La2RuTiO6 (P4/mmm) by r2SCAN -> density of states within about 0.2 eV of the Fermi level 0.258 states/eV per atom
Ca2Pd4InSn, (10-10) thin film, thickness ~8 Å, Sr replacing the outermost Ca atoms by PBEsol (remark: doubtful) -> density of states within about 0.2 eV of the Fermi level 0.483 states/eV per atom
L12 PdCu3, +1% [001] uniaxial strain by LDA (VWN) -> density of states within about 0.2 eV of the Fermi level 0.391 states/eV per atom, mean Fermi velocity 6.775 10⁵ m/s
CaWF6 (Fm-3m) by MS1 -> density of states within about 0.2 eV of the Fermi level 1.889 states/eV per atom
LaCoNiAs2 (I-4m2), -1% [001] uniaxial strain by HSE06 -> density of states within about 0.2 eV of the Fermi level 0.360 states/eV per atom, spin polarisation near the Fermi level 1.31 %, largest spin moment on one atom 1.865 μB
NbMoAgAl5 (Pmm2) by WC -> density of states within about 0.2 eV of the Fermi level 0.344 states/eV per atom
HfAuZn2 (F-43m) by LDA (VWN) -> density of states within about 0.2 eV of the Fermi level 0.349 states/eV per atom, mean Fermi velocity 6.749 10⁵ m/s
Sn4SSeTe2 (P4/mmm), fixed Ge4SSeTe2 cell by PBEsol -> density of states within about 0.2 eV of the Fermi level 0.164 states/eV per atom
CoFe, (110) thin film, thickness ~8 Å, Pt replacing the outermost Fe atoms by WC -> density of states within about 0.2 eV of the Fermi level 1.084 states/eV per atom, spin polarisation near the Fermi level -65.86 %, largest spin moment on one atom 2.727 μB
LaRh2Si2N (I4/mmm), +4.5% equibiaxial strain in (100), other strain components zero by PBEsol -> density of states within about 0.2 eV of the Fermi level 0.426 states/eV per atom, energy relative to the unstrained cell 74.04 meV/atom, mean in-plane stress, positive in tension 15.20 GPa
BaNiSn3 (I4mm), -1% (001) biaxial strain by SG4 -> density of states within about 0.2 eV of the Fermi level 0.343 states/eV per atom, energy relative to the unstrained cell 2.065 meV/atom, mean in-plane stress, positive in tension -1.321 GPa
Sc2TiGaC (P4/mmm) by HISS -> density of states within about 0.2 eV of the Fermi level 0.334 states/eV per atom, shear modulus (Hill average) 112.0 GPa, Young's modulus (Hill average) 262.0 GPa, elastic constant C11 297.3 GPa, elastic constant C12 29.61 GPa, elastic constant C13 51.88 GPa
Pb2Ge3C (P3m1) by mBEEF -> density of states within about 0.2 eV of the Fermi level 0.188 states/eV per atom
ScAgCuSi (F-43m) by LDA -> density of states within about 0.2 eV of the Fermi level 0.287 states/eV per atom, mean Fermi velocity 7.806 10⁵ m/s
VCr2Pt8 (Immm), (001) facet, 11.5 Å thick by PBEsol -> density of states within about 0.2 eV of the Fermi level 0.955 states/eV per atom, spin polarisation near the Fermi level 31.57 %, largest spin moment on one atom 2.737 μB
LaNi2GeN (Cmcm), (100) facet, 3.7 Å thick by PBEsol -> density of states within about 0.2 eV of the Fermi level 0.581 states/eV per atom